{"formula": "MgScAlTe4", "sg": "I-4", "case": "+1% uniaxial strain along [110], other dimensions held", "xc": "HSE06 hybrid DFT", "mean electron effective mass [electron masses]": 0.51}
{"formula": "TiIn₂LiCl₆", "sg": "P-1, no. 2", "xc": "r²SCAN+U", "mean electron effective mass [electron masses]": 5.70}
{"formula": "Au₃O₈C₂", "sg": "P2₁/c, no. 14", "xc": "r2SCAN meta-GGA", "mean electron effective mass [electron masses]": 3.20}
{"formula": "β-bismuth oxide", "xc": "GGA-PBEsol", "mean electron effective mass [electron masses]": 0.29}
{"formula": "MgSnO₂", "sg": "P2₁/m, no. 11", "xc": "r2SCAN meta-GGA", "mean electron effective mass [electron masses]": 0.63}
{"formula": "ordered In₀.₁₂₅Sc₀.₈₇₅N", "sg": "R-3m, no. 166", "xc": "r2SCAN meta-GGA", "mean electron effective mass [electron masses]": 0.37}
{"formula": "3R-silver indium oxide", "xc": "r2SCAN meta-GGA", "mean electron effective mass [electron masses]": 0.33}
{"formula": "FeTi₄P₆O₂₄", "sg": "P-1, no. 2", "xc": "r²SCAN+U", "mean electron effective mass [electron masses]": 28.00}
{"formula": "AgCuIn2SeS3", "sg": "P1", "xc": "HSE06 hybrid DFT", "mean electron effective mass [electron masses]": 0.14}
{"formula": "Rb3AlH6", "sg": "Fm-3m", "xc": "GGA-PBEsol", "mean electron effective mass [electron masses]": 0.36}
{"formula": "copper manganite (CuMn₂O₄)", "sg": "Imma, no. 74", "xc": "r²SCAN+U", "mean electron effective mass [electron masses]": 0.49}
{"formula": "NiPd(NH₃)₄(C₂O₄)₂·4H₂O", "sg": "I222, no. 23", "xc": "r²SCAN+U+rVV10", "mean electron effective mass [electron masses]": 14.00}
{"formula": "Sr3MoN4", "sg": "Pmn21", "xc": "r2SCAN meta-GGA", "mean electron effective mass [electron masses]": 1.50}
{"formula": "bismuth chromite (BiCrO₃)", "sg": "C2/c, no. 15", "xc": "r²SCAN+U", "mean electron effective mass [electron masses]": 0.40}
{"formula": "MoZnF₆", "sg": "R-3, no. 148", "xc": "r²SCAN+U", "mean electron effective mass [electron masses]": 35.00}
{"formula": "SnCdTl₂Cl₆", "sg": "R-3, no. 148", "xc": "r²SCAN+rVV10", "mean electron effective mass [electron masses]": 0.46}
{"formula": "Ga₄BP₅", "sg": "R3m, no. 160", "xc": "PBEsol+D3", "mean electron effective mass [electron masses]": 0.24}
{"formula": "PbSr₃Cl₈", "sg": "I4/mmm, no. 139", "xc": "r²SCAN+rVV10", "mean electron effective mass [electron masses]": 1.10}
{"formula": "ZnGeSe₂", "sg": "P3m1, no. 156", "xc": "DFT-LDA", "mean electron effective mass [electron masses]": 0.23}
{"formula": "ordered BaS₀.₂₅Se₀.₇₅", "sg": "R-3m, no. 166", "xc": "GGA-PBEsol", "mean electron effective mass [electron masses]": 0.40}
{"formula": "MgPbAsO₄F", "sg": "C2/c, no. 15", "case": "in the CaMgAsO₄F lattice", "xc": "HSE06 hybrid DFT", "mean electron effective mass [electron masses]": 0.94}
{"formula": "GaInTeO₆", "sg": "P-31c, no. 163", "xc": "r2SCAN meta-GGA", "mean electron effective mass [electron masses]": 0.26}
{"formula": "phenakite-type lithium zinc phosphate", "xc": "r2SCAN meta-GGA", "mean electron effective mass [electron masses]": 0.54}
{"formula": "Hf₂SiGeO₈", "sg": "Cmmm, no. 65", "xc": "HSE06 hybrid DFT", "mean electron effective mass [electron masses]": 0.43}